Q: What does r²SCAN give for Pt6FeSc (P4/mmm)?
A: The E_hull is 5 meV/atom, the cohesive energy E_c is 6.05 eV per atom, the DOS(E_F) is 0.63 per eV per atom, the bare electronic specific heat coefficient γ is 11.84 mJ/(mol K²), the crystal density is 17.33 g cm⁻³ and the formation energy E_f calculated with spin–orbit coupling (SOC) is -0.677 eV per atom.